Task: estimate the HSE06 result for Ge on Ga's site next to Mg on Ga's site in beta-Ga2O3 (C2/m) (remark: shallow levels aren't counted).
Answer: highest stable charge 1 e and lowest stable charge 0 e

Q: What does HSE06 give for a defect pair of an Y-on-Hf substitution and F in an interstitial position in baddeleyite-type HfO₂ (remark: Y_Hf–F_i(+1) can rearrange into a lower defect; Y_Hf–F_i(+1) is lower with its parts further apart; the host may rearrange around Y_Hf–F_i(+1); a lower state of Y_Hf–F_i(+1) may be missing; Y_Hf–F_i can rearrange into a lower defect; shallow levels aren't counted)?
A: The highest stable charge is 1 e.

Q: What does HSE06 give for Ga on Ge's site next to Ga on Ge's site in diamond-cubic Ge (Fd-3m) (remark: shallow levels aren't counted)?
A: The highest stable charge is 0 e.

Task: estimate the HSE06 result for a defect pair of a Ga-on-Si substitution and the C vacancy in 4H-SiC (remark: shallow levels aren't counted).
Answer: highest stable charge 1 e and lowest stable charge -1 e

Q: What does HSE06 give for Zr on Y's site next to Zr on Y's site in cubic Y2O3 (Ia-3) (remark: shallow levels aren't counted)?
A: The highest stable charge is 2 e and the lowest stable charge is -2 e.

Task: estimate the HSE06 result for La on Ca's site next to Na on Ca's site in CaF2 (Fm-3m) (remark: shallow levels aren't counted).
Answer: highest stable charge 1 e

Q: What does HSE06 give for a defect pair of an In-on-Ga substitution and F in an interstitial position in hexagonal GaN (remark: In_Ga–F_i(+1) is lower with its parts further apart; In_Ga–F_i can rearrange into a lower defect; the host may rearrange around In_Ga–F_i(+1); shallow levels aren't counted)?
A: The highest stable charge is 1 e.

Q: What does HSE06 give for a defect pair of a Li-on-Al substitution and the N vacancy in w-AlN (remark: shallow levels aren't counted)?
A: The highest stable charge is 2 e and the lowest stable charge is -2 e.

Q: What does HSE06 give for a defect pair of H in an interstitial position and H in an interstitial position in rutile (TiO₂) (remark: sensitive to the host's soft mode; shallow levels aren't counted)?
A: The highest stable charge is 2 e and the lowest stable charge is 0 e.

Task: estimate the HSE06 result for a defect pair of an Al-on-Mg substitution and a Ti-on-Mg substitution in rock-salt MgO (remark: shallow levels aren't counted).
Answer: highest stable charge 3 e and lowest stable charge 0 e

Task: estimate the HSE06 result for a defect pair of As on a lattice site and a single vacancy in diamond cubic Si (remark: shallow levels aren't counted).
Answer: highest stable charge 1 e and lowest stable charge -1 e

Task: estimate the HSE06 result for the O vacancy in alpha-BeO (remark: shallow levels aren't counted).
Answer: highest stable charge 2 e